DFT-HSE06 run on In4Se3 (Pnnm) finished: maximum distance from In to its first-shell neighbors = 3.578 Å